Formula, Symmetry, Functional, Remark, Magnetic moment [μB per formula unit]
InAlB₂O₆, "R32, No. 155", r2SCAN meta-GGA, -, 0.00
Sn₂InSb, "I-42d, No. 122", r2SCAN+rVV10, -, 0.00
AlCr₂Ta₂C₃, "P6₃/mmc, No. 194", r2SCAN meta-GGA, another spin order may be lower, 2.96
Mn₂PdCoFe₄, "I4/mmm, No. 139", r2SCAN meta-GGA, another spin order may be lower, 19.11
TlKI₂, "Amm2, No. 38", r2SCAN+rVV10, -, 0.00
Zr4Cr2IrRh, P4/mmm, DFT (PBEsol), another spin order may be lower, 1.67
NbUCsO₆, "P2₁/c, No. 14", r2SCAN meta-GGA, -, 0.00
NdOBr, P4/nmm, r2SCAN+D4, 4f moments left out, 0.00
Na₆SeS₅, "P-62m, No. 189", r2SCAN+rVV10, -, 0.00
Bi₂Se₃O₁₀, "C2/c, No. 15", HSE06 hybrid DFT, -, 0.00
WO₂, "Pnma, No. 62", r2SCAN+U, -, 2.00
AlNi₄Co₂Ge₅, "I4/mmm, No. 139", HSE06 hybrid DFT, another spin order may be lower, 2.09
CaP₂Cr₂O₈, "R-3, No. 148", r2SCAN meta-GGA, another spin order may be lower, 8.00
Hf2VS3Se3, P3m1, PBEsol+SOC, another spin order may be lower, 1.10
CsCl-type RhGd, -, r2SCAN meta-GGA, -, 6.95
Na4Li2Cu4SiTe7, C2221, HSEsol, -, 0.00
V₅NbC₃, "C2/m, No. 12", r2SCAN meta-GGA, -, 0.00
CoNiBe2, P4/mmm, DFT (PBE), -, 0.00
BiBr₃, "Cmcm, No. 63", r2SCAN+D4, -, 0.00
Co₃ZrSc₂, "P4/mmm, No. 123", HSEsol, another spin order may be lower, 1.27
AlCuNi, "P3m1, No. 156", r2SCAN meta-GGA, -, 0.00
Sc₃BiO₆, "Ia-3, No. 206", HSE06 hybrid DFT, -, 0.00
Cs2NbSCl5, I4mm, DFT (PBE), -, 0.00
Ti₄Sr₄N₇, "P-42m, No. 111", r2SCAN meta-GGA, the magnetic order is undecided, 0.97